1. orthorhombic TaCo$_{4}$B$_{2}$ [Cmmm]: r2SCAN energy above the convex hull 91 meV/atom, atomization energy per atom 5.87 eV per atom, N(E$_{F}$) 0.51 per eV per atom, γ$_{bare}$ 8.40 mJ/(mol K²), ρ 10.54 g cm⁻³, spin-orbit-corrected formation energy per atom -0.267 eV per atom
2. ScZr2Fe [Pnma]: r2SCAN energy above the convex hull 144 meV/atom, atomization energy per atom 4.96 eV per atom, N(E$_{F}$) 1.05 per eV per atom, γ$_{bare}$ 9.92 mJ/(mol K²), ρ 5.75 g cm⁻³
3. hexagonal LaTeF [P-6m2]: PBEsol lowest optical-branch frequency at the BZ center (negative for an imaginary mode) 113.9 1/cm, average linear thermal expansion coefficient at 300 K 12.93 ×10⁻⁶ K⁻¹, CTE perpendicular to c at 300 K 13.20 ×10⁻⁶ K⁻¹, CTE ∥ c at 300 K 12.40 ×10⁻⁶ K⁻¹, mode-averaged Grüneisen parameter at T = 300 K 1.752, heat capacity at constant pressure (300 K) 72.36 J/(mol K)
4. V3PtN [Pm-3m]: PET-OMAD-S (machine-learned potential) lowest optical-branch frequency at the BZ center (negative for an imaginary mode) 148.2 1/cm, average linear thermal expansion coefficient at 300 K 8.340 ×10⁻⁶ K⁻¹, mode-averaged Grüneisen parameter at T = 300 K 2.123, heat capacity at constant pressure (300 K) 105.10 J/(mol K), entropy at 298.15 K 132.05 J/(mol K)
5. orthorhombic CaLa$_{3}$Ge$_{2}$ [Pmc2$_{1}$]: r2SCAN energy above the convex hull 78 meV/atom, atomization energy per atom 4.29 eV per atom, N(E$_{F}$) 0.46 per eV per atom, γ$_{bare}$ 6.48 mJ/(mol K²), ρ 5.55 g cm⁻³
6. tetragonal Ir$_{4}$Ni (100) surface [I4/m], 6.0 Å thick film: PBEsol+DMFT Sommerfeld coefficient γ 18.495 mJ/(mol K²)
7. rhombohedral Nd$_{3}$Pt$_{4}$ [R-3]: r2SCAN (remark: 4f levels left out) energy above the convex hull 11 meV/atom, N(E$_{F}$) 0.43 per eV per atom, γ$_{bare}$ 7.07 mJ/(mol K²), ρ 12.9 g cm⁻³, spin-orbit-corrected formation energy per atom -1.166 eV per atom
8. tetragonal Y$_{5}$HgSe$_{4}$ [I4/m]: r2SCAN+rVV10 energy above the convex hull 0.0 meV/atom, atomization energy per atom 5.11 eV per atom, N(E$_{F}$) 0.32 per eV per atom, γ$_{bare}$ 7.5 mJ/(mol K²), ρ 6.48 g cm⁻³, spin-orbit-corrected formation energy per atom -1.810 eV per atom
9. cubic barium bismuth oxide (BaBiO3) [Pm-3m]: r2SCAN energy above the convex hull 27 meV/atom, atomization energy per atom 4.54 eV per atom, N(E$_{F}$) 0.16 per eV per atom, γ$_{bare}$ 1.85 mJ/(mol K²), ρ 7.85 g cm⁻³, spin-orbit-corrected formation energy per atom -1.870 eV per atom [experimental value: BaBiO3 (orthorhombic): density 7.88 g/cm³]
10. SrSeO3 [P21/c]: r2SCAN+rVV10 heat capacity at 50 K and constant volume 26.0 J/(mol K), heat capacity at 100 K and constant volume 53.5 J/(mol K), heat capacity at 200 K and constant volume 83.0 J/(mol K), heat capacity at 298 K and constant volume 98.5 J/(mol K), heat capacity at 600 K and constant volume 116.0 J/(mol K), heat capacity at 1000 K and constant volume 121.5 J/(mol K)
11. MoNb2CN2 [I4/mmm]: PBEsol+DMFT Sommerfeld coefficient γ 9.108 mJ/(mol K²)
12. ZnAl2GeN4 [I-42m]: r2SCAN vibrational contribution to the entropy at 50 K 3.2 J/(mol K), vibrational contribution to the entropy at 100 K 18.4 J/(mol K), vibrational contribution to the entropy at 200 K 61.6 J/(mol K), vibrational contribution to the entropy at 298 K 105.6 J/(mol K), vibrational contribution to the entropy at 600 K 215.2 J/(mol K), vibrational contribution to the entropy at 1000 K 308.8 J/(mol K)